| compound | space group | theory | formation energy [eV/atom] |
|---|---|---|---|
| MgIr2Zn | Fm-3m | DFT (PBEsol) | -0.13 |
| NaLi5Sb2 | P-4m2 | r2SCAN meta-GGA | -0.66 |